Simulation summary

Calculations on cubic CuSc2Se4 [Fd-3m] with r2SCAN+rVV10 yield a magnetization M of 0.00 Bohr magnetons per atom.
Calculations on orthorhombic Ti3AgZn4 [Pmmm] with DFT-r2SCAN yield a magnetization M of 0.00 Bohr magnetons per atom.